Simulation summary

Crystal & Symmetry & Theory & Remark & Result \\
\hline
Rb6ZnO4 & P63mc & DFT (r2SCAN) & - & occupation n_4p per Rb atom 6.0; occupied Rb 4p band center relative to the valence band maximum -11.02 eV; occupation n_3d per Zn atom 10; occupied Zn 3d band center relative to the valence band maximum -4.40 eV; occupation n_2p per O atom 5.4; occupied O 2p band center relative to the valence band maximum -0.65 eV \\
amorphous La0.6Hf0.4O1.7 on 4H-SiC & - & DFT (r2SCAN) & a learned potential made the glass & dielectric film density 7.207 g/cm³; optical dielectric constant of the insulator 4.134 \\
NaLaTi2O6 & Pmn21 & r2SCAN + SOC & - & magnitude of the valence-band spin splitting 0.00 meV; conduction-band spin splitting Δ_c 9 meV; coefficient α of the linear-in-k spin splitting in the conduction band 0.19 eV Å \\
Hf2CrN3 & Immm & MACE-MPA-0 (machine-learned potential) & - & formation enthalpy -1.33 eV/atom \\